First-principles data

## ordered KLiSe0.25S0.25Te0.5 [I4mm, tetragonal]
HSEsol+SOC results
unit cell volume: 615.7 Å³
number of atoms in the cell: 24
volume per atom: 25.65 Å³

## K3Mo4Tc2Sb3Se3 [Amm2, orthorhombic]
r2SCAN+rVV10 results
volume of the conventional unit cell: 857.4 Å³
number of formula units Z: 2